DFT results

Compound  Case  Method  Remark  Formation energy (charge +1, Fermi level at VBM) [eV]  Formation energy (charge 0, Fermi level at VBM) [eV]
columbite-type magnesium metavanadate  fluorine at the oxygen position (F_O), Wyckoff position 8d at (0.1, 0.4, 0.05), chemical potential limit that minimizes the defect formation energy  r2SCAN with HSE06 band edges  further charges may be stable  -2.02  0.49